Calculated properties

Si0.92Al0.08O1.127N0.555 glass by r²SCAN (remark: a learned potential made the glass) → computed gap with tail states 3.468 eV
amorphous Si54Ta39Mg7 oxide by HSE (remark: a learned potential made the glass) → computed gap with tail states 4.942 eV
86.8SiO2·5.8Al2O3·7.4TiO2 glass by HSE (remark: a learned potential made the glass) → computed gap with tail states 4.641 eV
41.6Al2O3·40SiO2·18.4Y2O3 glass by HSE (remark: a learned potential made the glass) → computed gap with tail states 5.540 eV
amorphous Si74La16Ta10 oxynitride with 35% N by HSE (remark: a learned potential made the glass) → computed gap with tail states 4.195 eV
51.9SiO2·31.7SrO·5.8La2O3·10.6MgO glass by r²SCAN (remark: a learned potential made the glass) → computed gap with tail states 4.382 eV
amorphous Si42Y41Ti9Sc8 oxynitride with 23% N by HSE (remark: a learned potential made the glass) → computed gap with tail states 3.876 eV